DFT results

With HSE06 + spin-orbit coupling, we obtain for Al0.3125Ga0.6875Sb/Al0.5Ga0.5Sb on GaSb(001) an electron barrier from Al0.3125Ga0.6875Sb into Al0.5Ga0.5Sb of 0.119 eV, a hole barrier from Al0.3125Ga0.6875Sb into Al0.5Ga0.5Sb of 0.082 eV, a calculated band gap of Al0.3125Ga0.6875Sb of 0.984 eV and a calculated band gap of Al0.5Ga0.5Sb of 1.184 eV.
Calculations on a KNbO3/Ca0.5Pb0.5Zr0.5Ti0.5O3 heterostructure, pseudomorphic on Ba0.5Pb0.5Hf0.5Ti0.5O3(001) with a dielectric-dependent hybrid + spin-orbit coupling (remark: this method failed a lab check: barrier for electrons) yield an electron barrier from KNbO3 into Ca0.5Pb0.5Zr0.5Ti0.5O3 of 1.223 eV.
Calculations on a GaAs0.25Sb0.75/AlAs heterostructure, pseudomorphic on In0.28Al0.72As(110) with HSE06 + spin-orbit coupling yield an electron barrier from GaAs0.25Sb0.75 into AlAs of 0.0663 eV, a hole barrier from GaAs0.25Sb0.75 into AlAs of 1.36 eV, a calculated band gap of GaAs0.25Sb0.75 of 0.471 eV and a calculated band gap of AlAs of 1.90 eV.
Calculations on an In0.9375Al0.0625As/AlAs0.6875Sb0.3125 heterostructure, pseudomorphic on InP(001) with HSE06 + spin-orbit coupling yield an electron barrier from In0.9375Al0.0625As into AlAs0.6875Sb0.3125 of 0.873 eV, a hole barrier from In0.9375Al0.0625As into AlAs0.6875Sb0.3125 of 0.185 eV, a calculated band gap of In0.9375Al0.0625As of 0.465 eV and a calculated band gap of AlAs0.6875Sb0.3125 of 1.523 eV.